[r2SCAN] Sr3Ga2Si (Pnma): net moment = 0.2 μB/formula unit
[r2SCAN] Hf6MnTe2 (P-62m): magnetic moment = 2.19 μB/formula unit
[r2SCAN] AlRuY2 (Fm-3m): total spin moment = 0.00 μB per formula unit
[LDA] MnRb2I5Br (I4mm) (remark: another spin order may be lower): total spin moment = 3.18 μB per formula unit
[LDA] TiSi2C2Sn (P3m1): total magnetic moment per formula unit = 0.00 Bohr magnetons
[r2SCAN+U] Nb5Cr4O18 (P4_2nm) (remark: the magnetic order is undecided): total spin moment = 0.00 μB per formula unit
[r2SCAN] KNdZnTe3 (Cmcm) (remark: 4f moments left out): total magnetic moment = 0.00 μB/formula unit
[HSE06] ZnBa2As2 (Ibam): magnetic moment = 0.00 μB/formula unit
[r2SCAN] VNi2S4 (Imma): net magnetic moment = 1.15 μB per formula unit
[r2SCAN] OsNiRe (P2_1/m): total spin moment = 0.00 μB/formula unit
[r2SCAN] Nb2Ge (I4/mcm): total magnetic moment = 0.00 μB per formula unit
[r2SCAN+rVV10] Al2Y6N (Fm-3m): net moment per formula unit = 0.00 μB
[PBEsol] Ni3Pt3CoMn (P4mm) (remark: another spin order may be lower): magnetic moment per formula unit = 8.10 μB
[LDA (VWN)] Co2Ru3 (P-3m1) (remark: another spin order may be lower): total magnetic moment per formula unit = 1.85 μB
[PBEsol] Cr3CAs (Cmcm) (remark: not the ground state; doubtful: it relaxed to a cell whose proportions differ from the given one's by over 8%): magnetic moment per formula unit = 0.78 μB
[PBE] CrMo2B2 (P4/mbm): total spin moment = 0.00 μB/formula unit
[PBEsol] awaruite (Ni3Fe): magnetic moment per formula unit = 4.66 μB
[PBE] CsAuHg (Imm2): M_tot = 0.00 μB per formula unit
[r2SCAN] C15 Fe2Y (Fd-3m): magnetic moment = 3.70 μB/formula unit
[r2SCAN] WCuSi (Pnma): net moment = 0.00 μB/formula unit
[r2SCAN] LiZrPtAl (F-43m): magnetic moment = 0.00 μB per formula unit
[r2SCAN+U] MoTaSr2O6 (I4/m): total magnetic moment per formula unit = 0.00 Bohr magnetons
[HISS] Sn2VHfO8 (Immm) (remark: another spin order may be lower): magnetic moment per formula unit = 1.00 μB
[HSEsol] SnAl2O4 (Ama2): magnetic moment = 0.00 μB per formula unit